DFT results

r²SCAN+rVV10 gives RbLiCe2Se4 in Cmcm a Li NQCC (absolute value) of 0.058 MHz and a highest pure quadrupole resonance frequency of lithium of 0.029 MHz.

hybrid DFT (HSE06) predicts that ZnFeSnO4 in P4122 has a theoretical energy band gap of 1.35 eV.

DFT (r2SCAN) predicts that LaNi2Cu9 in I41/amd has a D(EF) of 0.48 per eV per atom.

hybrid DFT (HSE06) gives Hg2Cd3MgS6 in P3m1 (uniaxial [11-20] strain of -0.8%) a theoretical minimum vertical band gap of 1.335 eV, a total energy per atom referenced to zero strain of 0.266 meV/atom and a tension-positive uniaxial stress of -0.422 GPa.